Calculated properties

Hf3MoC4 [Cmmm] by MACE-MPA-0 (machine-learned potential) -> unit-cell volume (16 atoms) 190.3 Å³, volume per atom 11.89 Å³